DFT results

With LDA (VWN), we obtain for Co$_{3}$Pd$_{2}$ [No. 123] (remark: another spin order may be lower) a total magnetic moment of 6.03 μB/formula unit.
Calculations on Pa$_{2}$Ni$_{2}$In [No. 127] with r²SCAN yield a magnetic moment of 0.00 μB/formula unit.
With r²SCAN, we obtain for BaPdGe [P213] a net moment per formula unit of 0.00 μB.
Calculations on Zr$_{5}$IrSb$_{3}$ [No. 193] with r²SCAN yield a total magnetic moment per formula unit of 0.00 μB.
With r2SCAN+rVV10, we obtain for Cs3OBr [P63/mmc] a net moment of 0.00 μB/formula unit.
With r²SCAN, we obtain for Sr$_{24}$FeIr$_{7}$O$_{48}$ [No. 2] (remark: the magnetic order is undecided) a magnetic moment per formula unit of 0.43 μB.
With r²SCAN, we obtain for ThSc2Mg [P4/mmm] a magnetic moment of 0.00 μB per formula unit.
With HSEsol, we obtain for CsCdF3 [Pm-3m] a net magnetic moment of 0.00 μB per formula unit.
Calculations on NO$_{3}$Br (bromine mononitrate) [No. 11] with r2SCAN+D4 yield a total spin moment of 0.00 μB per formula unit.
Calculations on Cs$_{2}$VMoF$_{6}$ [No. 164] with r2SCAN+U (remark: the magnetic order is undecided) yield a net magnetic moment of 5.0 μB per formula unit.
With r2SCAN+U, we obtain for NiFe$_{2}$OF$_{6}$ [No. 15] a net magnetic moment of 0.00 μB/formula unit.
With LDA, we obtain for FeRu$_{2}$Rh [No. 119] (remark: not the ground state) a magnetic moment of 0.00 μB per formula unit.
With PBEsol+SOC, we obtain for Au4CeZn2 [I4/mmm] a magnetic moment per formula unit of 0.40 μB.
Calculations on CrTiHfN3 [Imm2] with vdW-DF-cx (remark: another spin order may be lower) yield a net moment of 2.07 μB/formula unit.
Calculations on BaHCl [P4/nmm] with r2SCAN+rVV10 yield a net moment per formula unit of 0.00 μB.
Calculations on GaO (gallium(II) oxide) [No. 44] with r²SCAN yield a net magnetic moment of 0.00 μB/formula unit.